Simulation summary

LaCuGe2 (Cmcm); DFT-r2SCAN; principal component of the electric field gradient at the lanthanum site -3.03 ×10²¹ V/m²; electric field gradient asymmetry η at the lanthanum nucleus 0.21; La NQCC (absolute value) 15.1 MHz; highest La NQR frequency 3.22 MHz; principal component of the electric field gradient at the copper site 0.15 ×10²¹ V/m²; electric field gradient asymmetry η at the copper nucleus 0.98
Sr₂LaRh (#129); DFT-r2SCAN (remark: metallic, and in good metals electrons carry most of the heat); Pugh's ratio B/G 2.03; vl 2.93 km/s; transverse elastic wave velocity vt 1.60 km/s; Debye-averaged speed of sound 1.78 km/s; T_Debye 155 K; minimum lattice thermal conductivity κ_min 0.29 W/(m K)
Cs3Rb5Te4 (Pm); r2SCAN+D3(BJ) (remark: doubtful: it includes the strain energy of another functional's geometry); formation energy referenced to the Pnma phases of Cs₂Te and Rb₂Te 13.76 meV atom⁻¹
K2Po (I4/mmm); DFT-r2SCAN; unit cell dimension a 5.915 angstrom; c 8.363 angstrom; D_calc 3.260 g/cm^3; average nearest-neighbor distance ⟨dNN⟩ 3.622 angstrom; K–neighbour distance averaged over the 4 closest atoms 3.622 angstrom
Ac₄AsTe₃ (#65); r2SCAN+rVV10; D_calc 7.83 g/cm^3; E_hull (compound itself excluded from the hull) 1 meV atom⁻¹; cohesive energy 5.03 eV atom⁻¹; total DOS at the Fermi energy 0.47 per eV per atom
Ca₃AgIn₃ (#12); DFT-r2SCAN; formation energy -0.49 eV atom⁻¹
Na₂GeO₃ (sodium metagermanate) (#19); DFT-HSE06; formation energy -1.77 eV atom⁻¹
NaBa4B3N6 (Im-3m); DFT-r2SCAN; minimum B–N interatomic distance 1.35 angstrom; minimum Na–N interatomic distance 2.61 angstrom; minimum Ba–N interatomic distance 2.87 angstrom